DFT results

Formula	Symmetry	Method	Result	experimental value
MgCuAl	Amm2, #38	r2SCAN meta-GGA	formation energy relative to the convex hull 51 meV atom⁻¹; cohesive energy 3.23 eV/atom; electronic density of states at the Fermi level N(EF) 0.25 per eV per atom; unrenormalised electronic heat capacity coefficient 1.74 mJ/(mol K²); crystal density 4.04 g/cm3	-
MgTiPt14	P4/mmm, #123	r2SCAN meta-GGA	formation energy relative to the convex hull 40 meV atom⁻¹; cohesive energy 5.77 eV/atom; electronic density of states at the Fermi level N(EF) 1.05 per eV per atom; unrenormalised electronic heat capacity coefficient 39.8 mJ/(mol K²); crystal density 19.15 g/cm3; formation energy E_f calculated with spin–orbit coupling (SOC) -0.388 eV/atom	-
FeTeSe	P2/m, #10	r2SCAN meta-GGA	formation energy relative to the convex hull 119 meV atom⁻¹; cohesive energy 3.31 eV/atom; electronic density of states at the Fermi level N(EF) 0.51 per eV per atom; unrenormalised electronic heat capacity coefficient 3.63 mJ/(mol K²); crystal density 6.31 g/cm3; formation energy E_f calculated with spin–orbit coupling (SOC) -0.155 eV/atom	-
Hf4CoAu	P4/mmm	r2SCAN meta-GGA	formation energy relative to the convex hull 24 meV atom⁻¹; cohesive energy 5.94 eV/atom; electronic density of states at the Fermi level N(EF) 0.65 per eV per atom; unrenormalised electronic heat capacity coefficient 9.18 mJ/(mol K²); crystal density 14.1 g/cm3; formation energy E_f calculated with spin–orbit coupling (SOC) -0.355 eV/atom	-
TaO2	Pbca, #61	r2SCAN meta-GGA	formation energy relative to the convex hull 50 meV atom⁻¹; cohesive energy 7.39 eV/atom; electronic density of states at the Fermi level N(EF) 0.05 per eV per atom; unrenormalised electronic heat capacity coefficient 0.36 mJ/(mol K²); crystal density 10.17 g/cm3; formation energy E_f calculated with spin–orbit coupling (SOC) -2.835 eV/atom	TaO2 (tetragonal, P42/mnm): density = 10 g/cm³ (298 K)
Ir3Zn2Si	Cmmm, #65	r2SCAN meta-GGA	formation energy relative to the convex hull 0.0 meV atom⁻¹; cohesive energy 5.29 eV/atom; electronic density of states at the Fermi level N(EF) 0.17 per eV per atom; unrenormalised electronic heat capacity coefficient 2.40 mJ/(mol K²); crystal density 15.38 g/cm3; formation energy E_f calculated with spin–orbit coupling (SOC) -0.431 eV/atom	-
CsIrCl6	R-3m, #166	r2SCAN+rVV10	formation energy relative to the convex hull 41 meV atom⁻¹; cohesive energy 3.09 eV/atom; electronic density of states at the Fermi level N(EF) 0.51 per eV per atom; unrenormalised electronic heat capacity coefficient 9.68 mJ/(mol K²); crystal density 3.88 g/cm3; formation energy E_f calculated with spin–orbit coupling (SOC) -1.085 eV/atom	-
Ti6Bi2As	P-62m, #189	r2SCAN meta-GGA	formation energy relative to the convex hull 30 meV atom⁻¹; cohesive energy 4.40 eV/atom; electronic density of states at the Fermi level N(EF) 0.85 per eV per atom; unrenormalised electronic heat capacity coefficient 18.09 mJ/(mol K²); crystal density 7.71 g/cm3; formation energy E_f calculated with spin–orbit coupling (SOC) -0.427 eV/atom	-
Ti2V5W5	P3m1, #156	r2SCAN meta-GGA	formation energy relative to the convex hull 29 meV atom⁻¹; cohesive energy 6.09 eV/atom; electronic density of states at the Fermi level N(EF) 0.82 per eV per atom; unrenormalised electronic heat capacity coefficient 23.0 mJ/(mol K²); crystal density 11.74 g/cm3; formation energy E_f calculated with spin–orbit coupling (SOC) -0.029 eV/atom	-
La2AuSn	Amm2	r2SCAN meta-GGA	formation energy relative to the convex hull 40 meV atom⁻¹; cohesive energy 4.52 eV/atom; electronic density of states at the Fermi level N(EF) 0.80 per eV per atom; unrenormalised electronic heat capacity coefficient 7.56 mJ/(mol K²); crystal density 8.10 g/cm3; formation energy E_f calculated with spin–orbit coupling (SOC) -0.899 eV/atom	-
Cu2PdTe2Se	C2/m	r2SCAN meta-GGA	formation energy relative to the convex hull 83 meV atom⁻¹; cohesive energy 3.32 eV/atom; electronic density of states at the Fermi level N(EF) 0.28 per eV per atom; unrenormalised electronic heat capacity coefficient 4.02 mJ/(mol K²); crystal density 6.82 g/cm3; formation energy E_f calculated with spin–orbit coupling (SOC) -0.160 eV/atom	-
Co4Be3B	P4/mmm, #123	r2SCAN meta-GGA	formation energy relative to the convex hull 41 meV atom⁻¹; cohesive energy 4.76 eV/atom; electronic density of states at the Fermi level N(EF) 0.48 per eV per atom; unrenormalised electronic heat capacity coefficient 9.04 mJ/(mol K²); crystal density 6.92 g/cm3	-
ScCoGe	P4/nmm, #129	r2SCAN meta-GGA	formation energy relative to the convex hull 39 meV atom⁻¹; cohesive energy 4.86 eV/atom; electronic density of states at the Fermi level N(EF) 0.35 per eV per atom; unrenormalised electronic heat capacity coefficient 2.46 mJ/(mol K²); crystal density 6.12 g/cm3	-
Sr2Zn3Ga	Cm	r2SCAN meta-GGA	formation energy relative to the convex hull 0.0 meV atom⁻¹; cohesive energy 2.14 eV/atom; electronic density of states at the Fermi level N(EF) 0.44 per eV per atom; unrenormalised electronic heat capacity coefficient 6.18 mJ/(mol K²); crystal density 5.17 g/cm3	-
antiperovskite Sr3PbO	-	r2SCAN+rVV10	formation energy relative to the convex hull 0.0 meV atom⁻¹; cohesive energy 4.06 eV/atom; electronic density of states at the Fermi level N(EF) 0.003 per eV per atom; unrenormalised electronic heat capacity coefficient 0.035 mJ/(mol K²); crystal density 5.94 g/cm3; formation energy E_f calculated with spin–orbit coupling (SOC) -1.711 eV/atom	-
AcNiZn2	Cmcm, #63	r2SCAN meta-GGA	formation energy relative to the convex hull 0.0 meV atom⁻¹; cohesive energy 3.12 eV/atom; electronic density of states at the Fermi level N(EF) 0.46 per eV per atom; unrenormalised electronic heat capacity coefficient 4.28 mJ/(mol K²); crystal density 8.66 g/cm3; formation energy E_f calculated with spin–orbit coupling (SOC) -0.339 eV/atom	-
Ir2PdAl3	P4/mmm	r2SCAN meta-GGA	formation energy relative to the convex hull 14 meV atom⁻¹; cohesive energy 5.84 eV/atom; electronic density of states at the Fermi level N(EF) 0.17 per eV per atom; unrenormalised electronic heat capacity coefficient 2.40 mJ/(mol K²); crystal density 11.53 g/cm3; formation energy E_f calculated with spin–orbit coupling (SOC) -0.964 eV/atom	-
Co3Zn4	I4/mmm	r2SCAN meta-GGA	formation energy relative to the convex hull 70 meV atom⁻¹; cohesive energy 2.86 eV/atom; electronic density of states at the Fermi level N(EF) 0.39 per eV per atom; unrenormalised electronic heat capacity coefficient 6.44 mJ/(mol K²); crystal density 8.38 g/cm3	-
Cs2TlMnBr6	Fm-3m, #225	r2SCAN+U+rVV10	formation energy relative to the convex hull 35 meV atom⁻¹; electronic density of states at the Fermi level N(EF) 0.16 per eV per atom; unrenormalised electronic heat capacity coefficient 3.8 mJ/(mol K²); crystal density 4.86 g/cm3; formation energy E_f calculated with spin–orbit coupling (SOC) -1.422 eV/atom	-
GaCr4Se8	F-43m, #216	r2SCAN meta-GGA	formation energy relative to the convex hull 4 meV atom⁻¹; cohesive energy 3.63 eV/atom; electronic density of states at the Fermi level N(EF) 0.64 per eV per atom; unrenormalised electronic heat capacity coefficient 19.8 mJ/(mol K²); crystal density 5.35 g/cm3	-
AgAu2Zn2	C2/m, #12	r2SCAN meta-GGA	formation energy relative to the convex hull 26 meV atom⁻¹; cohesive energy 2.70 eV/atom; electronic density of states at the Fermi level N(EF) 0.23 per eV per atom; unrenormalised electronic heat capacity coefficient 2.70 mJ/(mol K²); crystal density 13.11 g/cm3; formation energy E_f calculated with spin–orbit coupling (SOC) -0.176 eV/atom	-
La6Ni2Rh	P21/c, #14	r2SCAN meta-GGA	formation energy relative to the convex hull 51 meV atom⁻¹; cohesive energy 4.56 eV/atom; electronic density of states at the Fermi level N(EF) 0.90 per eV per atom; unrenormalised electronic heat capacity coefficient 18.99 mJ/(mol K²); crystal density 6.53 g/cm3	-
Pd4Cu2B	C2/m, #12	r2SCAN meta-GGA	formation energy relative to the convex hull 62 meV atom⁻¹; cohesive energy 4.48 eV/atom; electronic density of states at the Fermi level N(EF) 0.32 per eV per atom; unrenormalised electronic heat capacity coefficient 5.18 mJ/(mol K²); crystal density 10.1 g/cm3	-
AcZrAsO2	Cmcm, #63	r2SCAN meta-GGA	formation energy relative to the convex hull 28 meV atom⁻¹; cohesive energy 6.48 eV/atom; electronic density of states at the Fermi level N(EF) 0.01 per eV per atom; unrenormalised electronic heat capacity coefficient 0.10 mJ/(mol K²); crystal density 7.70 g/cm3; formation energy E_f calculated with spin–orbit coupling (SOC) -2.928 eV/atom	-